Simulation summary

Q: What does HSE06+SOC give for lautite (CuAsS) in Pnma?
A: The thermoelectric power of the undoped crystal parallel to the a axis at 300 K is -295 μV K⁻¹, the thermoelectric power of the undoped crystal parallel to the a axis at 600 K is 104 μV K⁻¹, the thermoelectric power of the undoped crystal parallel to the a axis at 900 K is 239 μV K⁻¹, the b-axis Seebeck coefficient αb (undoped, T = 300 K) is -274 μV K⁻¹, the b-axis Seebeck coefficient αb (undoped, T = 600 K) is -272 μV K⁻¹ and the b-axis Seebeck coefficient αb (undoped, T = 900 K) is -264 μV K⁻¹.

Task: estimate the HSE06+SOC result for ordered CdSe₀.₂₅S₀.₇₅ in R3m, No. 160.
Answer: thermopower S (undoped, T = 900 K) -662 μV K⁻¹

Q: What does r2SCAN+SOC give for Nb₃TeI₇ in P3m1, No. 156 (remark: The undoped crystal's own electrons and holes change the coefficient by 10 μV/K or more up to 10¹⁹ per cm³ at 600 K and up to 10²⁰ at 900 K, and the second set's often at heavier doping and lower temperature too. Those values, of which some even have their sign reversed, hang on the gap, and on giving electrons and holes the same relaxation time. r2SCAN usually makes a gap too narrow. HSE06 gives these bands a gap of 1.08 eV)?
A: The thermoelectric power of the undoped crystal parallel to the a axis at 300 K is -126 μV K⁻¹, the thermoelectric power of the undoped crystal parallel to the a axis at 600 K is -136 μV K⁻¹, the thermoelectric power of the undoped crystal parallel to the a axis at 900 K is -85 μV K⁻¹, the Seebeck coefficient along c at zero doping and T = 300 K is -670 μV K⁻¹, the Seebeck coefficient along c at zero doping and T = 600 K is -436 μV K⁻¹ and the Seebeck coefficient along c at zero doping and T = 900 K is -324 μV K⁻¹.

Task: estimate the HSE06+SOC result for spinel magnesium scandium selenide in Fd3̄m, No. 227.
Answer: thermopower S (undoped, T = 900 K) -199 μV K⁻¹

Task: estimate the r2SCAN+SOC result for Cd4ZnO5 in I4 (remark: The undoped crystal's own electrons and holes change the coefficient by 10 μV/K or more up to 10¹⁹ per cm³ at 300 K, up to 10²⁰ at 600 K and up to 10²⁰ at 900 K, and the second set's often at heavier doping and lower temperature too. Those values, of which some even have their sign reversed, hang on the gap, and on giving electrons and holes the same relaxation time. r2SCAN usually makes a gap too narrow. HSE06 gives these bands a gap of 1.05 eV).
Answer: thermopower S (undoped, T = 300 K) -198 μV K⁻¹, thermopower S (undoped, T = 600 K) -90 μV K⁻¹ and thermopower S (undoped, T = 900 K) -64 μV K⁻¹

Task: estimate the HSE06+SOC result for Ca3ZnON2 in P4/mmm.
Answer: thermopower S (undoped, T = 900 K) 27 μV K⁻¹

Q: What does r2SCAN+SOC give for Bi₂Ge₂Te₅ in R3m, No. 160 (remark: The undoped crystal's own electrons and holes change the coefficient by 10 μV/K or more up to 10¹⁹ per cm³ at 300 K, up to 10²⁰ at 600 K and up to 10²⁰ at 900 K, and the second set's often at heavier doping and lower temperature too. Those values, of which some even have their sign reversed, hang on the overlap, and on giving electrons and holes the same relaxation time. r2SCAN can close a real gap. HSE06 gives these bands no gap)?
A: The thermoelectric power of the undoped crystal parallel to the a axis at 300 K is 49 μV K⁻¹, the thermoelectric power of the undoped crystal parallel to the a axis at 600 K is -1 μV K⁻¹ and the thermoelectric power of the undoped crystal parallel to the a axis at 900 K is -29 μV K⁻¹.

Q: What does r2SCAN+SOC give for RhSbS in P2₁3, No. 198 (remark: The undoped crystal's own electrons and holes change the coefficient by 10 μV/K or more up to 10¹⁸ per cm³ at 900 K, and the second set's often at heavier doping and lower temperature too. Those values hang on the gap, and on giving electrons and holes the same relaxation time. r2SCAN usually makes a gap too narrow. HSE06 gives these bands a gap of 1.43 eV)?
A: The thermopower S (undoped, T = 600 K) is 543 μV K⁻¹ and the thermopower S (undoped, T = 900 K) is 294 μV K⁻¹.

Q: What does r2SCAN+SOC give for La2ZnPdO6 in P21/c?
A: The Seebeck coefficient along the most conductive principal axis at 900 K without doping is -678 μV K⁻¹, the intrinsic thermopower along the second most conductive direction at 900 K is -727 μV K⁻¹ and the intrinsic thermopower along the third most conductive direction at 900 K is -699 μV K⁻¹.

Q: What does HSE06+SOC give for Y₆NiBr₁₀ in P1̄, No. 2?
A: The Seebeck coefficient along the most conductive principal axis at 600 K without doping is -237 μV K⁻¹, the Seebeck coefficient along the most conductive principal axis at 900 K without doping is -348 μV K⁻¹, the intrinsic thermopower along the second most conductive direction at 600 K is -442 μV K⁻¹, the intrinsic thermopower along the second most conductive direction at 900 K is -284 μV K⁻¹, the intrinsic thermopower along the third most conductive direction at 600 K is -412 μV K⁻¹ and the intrinsic thermopower along the third most conductive direction at 900 K is -330 μV K⁻¹.

Q: What does r2SCAN+SOC give for In₃AsTe₃ in Cm, No. 8 (remark: The undoped crystal's own electrons and holes change the coefficient by 10 μV/K or more up to 10¹⁸ per cm³ at 300 K, up to 10¹⁹ at 600 K and up to 10²⁰ at 900 K, and the second set's often at heavier doping and lower temperature too. Those values, of which some even have their sign reversed, hang on the gap, and on giving electrons and holes the same relaxation time. r2SCAN usually makes a gap too narrow. HSE06 gives these bands a gap of 0.37 eV)?
A: The thermopower S (undoped, T = 300 K) is -97 μV K⁻¹, the thermopower S (undoped, T = 600 K) is -71 μV K⁻¹ and the thermopower S (undoped, T = 900 K) is -71 μV K⁻¹.

Q: What does r2SCAN+SOC give for NaCdAs in Pnma, No. 62 (remark: The undoped crystal's own electrons and holes change the coefficient by 10 μV/K or more up to 10¹⁹ per cm³ at 300 K, up to 10¹⁹ at 600 K and up to 10²⁰ at 900 K, and the second set's often at heavier doping and lower temperature too. Those values, of which some even have their sign reversed, hang on the gap, and on giving electrons and holes the same relaxation time. r2SCAN can close a real gap. HSE06 gives these bands a gap of 0.14 eV)?
A: The thermopower S (undoped, T = 900 K) is -83 μV K⁻¹.

Q: What does r2SCAN+SOC give for Ag3AsS3 in R3c?
A: The thermoelectric power of the undoped crystal parallel to the a axis at 900 K is 109 μV K⁻¹ and the Seebeck coefficient along c at zero doping and T = 900 K is -317 μV K⁻¹.

Task: estimate the r2SCAN+SOC result for Ag2CdGeO4 in I-4 (remark: The undoped crystal's own electrons and holes change the coefficient by 10 μV/K or more up to 10²⁰ per cm³ at 300 K, up to 10²⁰ at 600 K and up to 10²¹ at 900 K, and the second set's often at heavier doping and lower temperature too. Those values, of which some even have their sign reversed, hang on the overlap, and on giving electrons and holes the same relaxation time. r2SCAN can close a real gap. HSE06 gives these bands a gap of 0.83 eV).
Answer: thermopower S (undoped, T = 300 K) -19 μV K⁻¹, thermopower S (undoped, T = 600 K) -40 μV K⁻¹ and thermopower S (undoped, T = 900 K) -57 μV K⁻¹

Q: What does r2SCAN+SOC give for AgSnVO₅ in C2/c, No. 15 (remark: The undoped crystal's own electrons and holes change the coefficient by 10 μV/K or more up to 10¹⁸ per cm³ at 900 K, and the second set's often at heavier doping and lower temperature too. Those values hang on the gap, and on giving electrons and holes the same relaxation time. r2SCAN usually makes a gap too narrow. HSE06 gives these bands a gap of 2.76 eV; The holes are so heavy that they may hop rather than move in bands, which the calculation assumes)?
A: The thermopower S (undoped, T = 900 K) is -772 μV K⁻¹.

Task: estimate the r2SCAN+SOC result for niobium dioxide in P2₁/c, No. 14 (remark: The undoped crystal's own electrons and holes change the coefficient by 10 μV/K or more up to 10¹⁸ per cm³ at 300 K, up to 10²⁰ at 600 K and up to 10²¹ at 900 K, and the second set's often at heavier doping and lower temperature too. Those values, of which some even have their sign reversed, hang on the gap, and on giving electrons and holes the same relaxation time. r2SCAN usually makes a gap too narrow. HSE06 gives these bands a gap of 0.99 eV).
Answer: intrinsic thermopower along the third most conductive direction at 300 K -360 μV K⁻¹, intrinsic thermopower along the third most conductive direction at 600 K -310 μV K⁻¹ and intrinsic thermopower along the third most conductive direction at 900 K -250 μV K⁻¹

Q: What does r2SCAN+SOC give for BaMgSi in Pnma, No. 62 (remark: The undoped crystal's own electrons and holes change the coefficient by 10 μV/K or more up to 10¹⁸ per cm³ at 300 K, up to 10¹⁹ at 600 K and up to 10²⁰ at 900 K, and the second set's often at heavier doping and lower temperature too. Those values hang on the gap, and on giving electrons and holes the same relaxation time. r2SCAN usually makes a gap too narrow. HSE06 gives these bands a gap of 0.37 eV)?
A: The thermopower S (undoped, T = 300 K) is 169 μV K⁻¹, the thermopower S (undoped, T = 600 K) is 57 μV K⁻¹ and the thermopower S (undoped, T = 900 K) is 24 μV K⁻¹.

Task: estimate the r2SCAN+SOC result for ErB₂C₂ in P4/mbm, No. 127 (remark: The undoped crystal's own electrons and holes change the coefficient by 10 μV/K or more up to 10²¹ per cm³ at 300 K, up to 10²¹ at 600 K and up to 10²¹ at 900 K, and the second set's often at heavier doping and lower temperature too. Those values, of which some even have their sign reversed, hang on the overlap, and on giving electrons and holes the same relaxation time. r2SCAN can close a real gap. In the DFT code and without spin-orbit coupling, HSE06 gives these bands no gap).
Answer: thermoelectric power of the undoped crystal parallel to the a axis at 300 K -2 μV K⁻¹, thermoelectric power of the undoped crystal parallel to the a axis at 600 K -3 μV K⁻¹, thermoelectric power of the undoped crystal parallel to the a axis at 900 K -5 μV K⁻¹, Seebeck coefficient along c at zero doping and T = 300 K -14 μV K⁻¹, Seebeck coefficient along c at zero doping and T = 600 K -24 μV K⁻¹ and Seebeck coefficient along c at zero doping and T = 900 K -30 μV K⁻¹

Q: What does HSE06+SOC give for Sr2MgBi2 in Cmc21?
A: The thermoelectric power of the undoped crystal parallel to the a axis at 300 K is -595 μV K⁻¹, the thermoelectric power of the undoped crystal parallel to the a axis at 600 K is -339 μV K⁻¹, the thermoelectric power of the undoped crystal parallel to the a axis at 900 K is -252 μV K⁻¹, the b-axis Seebeck coefficient αb (undoped, T = 600 K) is -186 μV K⁻¹ and the b-axis Seebeck coefficient αb (undoped, T = 900 K) is -44 μV K⁻¹.

Q: What does HSE06+SOC give for Sb₂TeSe₂ in R3m, No. 160?
A: The thermoelectric power of the undoped crystal parallel to the a axis at 300 K is -105 μV K⁻¹, the thermoelectric power of the undoped crystal parallel to the a axis at 600 K is -18 μV K⁻¹, the Seebeck coefficient along c at zero doping and T = 300 K is 121 μV K⁻¹, the Seebeck coefficient along c at zero doping and T = 600 K is 186 μV K⁻¹ and the Seebeck coefficient along c at zero doping and T = 900 K is 212 μV K⁻¹.

Q: What does r2SCAN+SOC give for CdZn3O4 in P3m1 (remark: The undoped crystal's own electrons and holes change the coefficient by 10 μV/K or more up to 10¹⁸ per cm³ at 600 K and up to 10¹⁹ at 900 K, and the second set's often at heavier doping and lower temperature too. Those values, of which some even have their sign reversed, hang on the gap, and on giving electrons and holes the same relaxation time. r2SCAN usually makes a gap too narrow. HSE06 gives these bands a gap of 1.70 eV)?
A: The thermopower S (undoped, T = 600 K) is -416 μV K⁻¹ and the thermopower S (undoped, T = 900 K) is -280 μV K⁻¹.

Task: estimate the HSE06+SOC result for CaC₆ in R3̄m, No. 166.
Answer: thermopower S (undoped, T = 300 K) -2 μV K⁻¹, thermopower S (undoped, T = 600 K) -3 μV K⁻¹ and thermopower S (undoped, T = 900 K) -5 μV K⁻¹

Task: estimate the HSE06+SOC result for Mg₆Bi₂AsN in Fm3̄m, No. 225.
Answer: thermopower S (undoped, T = 300 K) -416 μV K⁻¹, thermopower S (undoped, T = 600 K) -192 μV K⁻¹ and thermopower S (undoped, T = 900 K) -152 μV K⁻¹